crystal & symmetry & system & expt. & theory & Sommerfeld coefficient γ [mJ/(mol K²)] \\
\hline
C49 TiSi$_2$ & - & - & TiSi2 (face-centred orthorhombic, Fddd): Sommerfeld coefficient 3.36 mJ/(mol K²) (single crystal, low-temperature heat capacity) & PBEsol+DMFT & 1.815 \\
monoclinic Ni$_2$CuAl$_5$ & #3 & - & - & PBEsol+DMFT & 6.424 \\
RuFe2ZnC & P4/mmm & at 5 GPa & - & PBEsol+DMFT & 73.30 \\
HfIrCoIn & F-43m & (110) surface, 9.0 Å film & - & PBEsol+DMFT & 8.040 \\